[r2SCAN+rVV10] KSnS3 in P-1: effective mass of electrons = 0.75 mₑ
[r2SCAN+rVV10] SrCa2I6 in C2/m, #12: effective mass of electrons = 0.65 mₑ
[DFT (r2SCAN)] LiZrPdIn in F-43m, #216: effective mass of electrons = 0.86 mₑ
[DFT (r2SCAN)] GaAlBSb3 in C222_1, #20: effective mass of electrons = 0.30 mₑ
[r2SCAN+rVV10] RbCaNdCl6 in P-31c, #163: effective mass of electrons = 6.60 mₑ
[r2SCAN+rVV10] CsRbK2H4 in I4/mmm, #139: effective mass of electrons = 0.54 mₑ
[r2SCAN+rVV10] CaH3SBr3 in Cm, #8: effective mass of electrons = 1.20 mₑ
[SCAN] Rb2K2CdBi2 in R-3m, #166: effective mass of electrons = 0.19 mₑ